Simulation summary

SrYCuTe₃ in Cmcm
functional: r2SCAN+rVV10
ratio of bulk to shear moduli (K/G): 3.42
longitudinal elastic wave velocity (v$_{l}$): 3.21 km/s
transverse sound velocity: 1.47 km/s
average sound velocity: 1.66 km/s
Debye temperature: 160 K
minimum phonon thermal conductivity: 0.36 W/mK

YNiRhGe2 in P4/nmm
functional: r2SCAN
modulus of rigidity: 71.4 GPa
Young's modulus: 184 GPa
ν: 0.29
mass density: 7.99 g/cc
hydrostatic bulk modulus: 145 GPa
A^U: 0.06